{"compound": "KNaRuOsO6", "space_group": "P63mc", "method": "r2SCAN+rVV10", "crystal density [g cm⁻³]": 5.79, "energy above the convex hull of competing phases [meV per atom]": 35, "cohesive energy of the solid [eV/atom]": 4.89}
{"compound": "Co₂Ni₅", "space_group": "No. 15", "method": "r2SCAN meta-GGA", "crystal density [g cm⁻³]": 9.23, "cohesive energy of the solid [eV/atom]": 4.66, "DOS at the Fermi level [per eV per atom]": 1.10}